Computed values

We ran PBEsol on NaInGeS$_4$ [I-4] and found that its volume is 26 Å³ per atom.
When EuPd$_5$ [P6/mmm] (-0.5% (0001) biaxial strain) is calculated with PET-OMat-S (machine-learned potential), the volume is 19 Å³ per atom.
When FeNi2Zn [Pmmm] is calculated with r2SCAN, the volume is 11 Å³ per atom.
We ran r2SCAN+rVV10 on Na4Cd2Bi2O [I4/mmm] and found that its volume is 23 Å³ per atom.